A neutral Al vacancy in Rh2MnAl (Fm-3m) (Al-rich) was studied in DFT (r2SCAN), where its unrelaxed formation energy equals 4.52 eV and its change of net moment equals 0.0 μB.
Within DFT (r2SCAN), a neutral vacancy on the gallium sublattice (V_Ga) in B2 NiGa (#221) (Ga-rich chemical potentials) (remark: ends as Ni on Ga's site beside a vacancy of Ni) is found to have a unrelaxed formation energy of 1.54 eV and a change of net moment of 0.0 μB.
Within r2SCAN+rVV10, a neutral vacancy on the sodium sublattice (V_Na) in potassium sodium aluminum phosphide K₂NaAlP₂ (#72) (Na-rich chemical potentials) is found to have a unrelaxed formation energy of 1.95 eV.
A neutral vacancy on the strontium sublattice (V_Sr) in Sr₂Bi₂O₂Se₃ (#12) (Sr-rich chemical potentials) was studied in DFT (r2SCAN), where its unrelaxed formation energy equals 7.80 eV.
A neutral Mg vacancy in Sr2Mg12Zn7 (P-6) (site 3j at 0.39 0.21 0, Mg-rich) was studied in DFT (r2SCAN) (remark: ends as Zn on Mg's site beside a vacancy of Zn), where its unrelaxed formation energy equals 1.15 eV.
A neutral vacancy on the vanadium sublattice (v_V) in tin vanadium oxide SnV₂O₇ (#205) (V-rich chemical potentials) was studied in DFT (r2SCAN), where its unrelaxed formation energy equals 17.24 eV and its change of net moment equals 1 μB.
A neutral vacancy on the tin sublattice (V_Sn) in Rh-Sn compound RhSn₂ (#64) (Wyckoff position 8f (0, 0.16, 0.66), in the Sn-rich limit) was studied in DFT (r2SCAN), where its unrelaxed formation energy equals 2.34 eV and its change of net moment equals 0.0 μB.
A neutral vacancy on the oxygen sublattice (V_O) in triclinic CaGe₂O₅ (Wyckoff 2i, x = 0.26, y = 0.36, z = 0.58, oxygen-rich growth) was studied in DFT (r2SCAN), where its unrelaxed formation energy equals 4.69 eV and its change of net moment equals 0.0 μB.
Within DFT (r2SCAN), a neutral vacancy on the iron sublattice (V_Fe) in thulium iron silicide Tm₃FeSi₃ (#12) (Fe-rich chemical potentials) is found to have a unrelaxed formation energy of 1.45 eV and a change of net moment without 4f moments of 1.6 μB.
Within DFT (r2SCAN), a neutral vacancy on the oxygen sublattice (V_O) in strontium calcium iridium oxide Sr₃CaIrO₆ (#167) (O-rich chemical potentials) is found to have a unrelaxed formation energy of 4.92 eV and a change of net moment of 0.0 μB.
Within DFT (r2SCAN), a neutral vacancy on the gadolinium sublattice (V_Gd) in Gd₃Al₅O₁₂ garnet (Gd-rich chemical potentials) is found to have a unrelaxed formation energy of 15.35 eV and a change of net moment of 4 μB.
A neutral vacancy on the strontium sublattice (V_Sr) in strontium niobium oxide SrNb₄O₆ (#123) (Sr-rich chemical potentials) was studied in DFT (r2SCAN), where its unrelaxed formation energy equals 4.00 eV and its change of net moment equals 0.0 μB.
Within DFT (r2SCAN), a neutral vacancy on the nitrogen sublattice (V_N) in ZnSc₄N₂S (#187) (N-rich chemical potentials) is found to have a unrelaxed formation energy of 5.14 eV and a change of net moment of 0.0 μB.
A neutral vacancy on the manganese sublattice (v_Mn) in Mn-V-Al compound Mn₂VAl (#225) (Mn-rich chemical potentials) was studied in DFT (r2SCAN), where its unrelaxed formation energy equals 2.07 eV and its change of net moment equals -4.2 μB.
Within DFT (r2SCAN), a neutral vacancy on the silicon sublattice (V_Si) in lanthanum copper silicide LaCu₂Si₂ (#139) (Si-rich chemical potentials) is found to have a unrelaxed formation energy of 2.52 eV and a change of net moment of 0.0 μB.
A neutral Zn vacancy in YZnGe (P63/mmc) (Zn-rich) was studied in DFT (r2SCAN), where its unrelaxed formation energy equals 1.22 eV.